First-principles data

Compound & Symmetry & Functional & Remark & Result \\
\hline
wurtzite-derived orthorhombic zinc tin nitride & Pna21 & PET-OMat-S (machine-learned potential) & - & unit cell volume 223.1 Å³; number of formula units Z 4 \\
MgGa2C2 & P-6 & r2SCAN meta-GGA & - & cell volume V 1153 Å³; number of formula units Z 15; volume per atom 15.37 Å³ \\
MgZn6S7 & R3m & DFT (PBEsol) & - & cell volume V (hexagonal axes, 42 atoms) 826.3 Å³; volume per atom 19.67 Å³ \\
MgZnO2 & P3m1 & r2SCAN+D4 & - & volume of the conventional unit cell 46.91 Å³; number of formula units Z 1 \\
C7H6N4S3 & P21 & r2SCAN+rVV10 & - & unit cell volume 446.8 Å³; number of atoms in the cell 40 \\
Cd5Se2Te3 & R3m & DFT (PBE) & - & unit cell volume (hexagonal axes) 1015 Å³; number of formula units Z 3 \\
Fe8GaGe2 & Immm & PET-OMat-S (machine-learned potential) & doubtful: it relaxed to a cell whose proportions differ from the given one's by over 8% & unit cell volume 280.0 Å³; number of formula units Z 2 \\
TmZn & Pm-3m & vdW-DF-cx & - & unit cell volume (Z = 1) 41.68 Å³; volume per atom 20.84 Å³ \\
PbCa2CuSi2O8 & P-3m1 & MACE-MPA-0 (machine-learned potential) & - & volume of the unit cell 176.5 Å³; number of formula units Z 1 \\
YHf4TaGa4 & Pm & r2SCAN meta-GGA & - & cell volume 195.8 Å³; number of formula units Z 1; volume per atom 19.58 Å³ \\
In2AlGa3As4P2 & Cm & HSE06 hybrid DFT & - & unit-cell volume (Z = 2) 572.3 Å³; volume per atom 23.85 Å³ \\
ordered Sn0.2Si0.1Ge0.7C & C2 & DFT (PBE) & - & volume of the unit cell 514.9 Å³; number of atoms in the cell 40 \\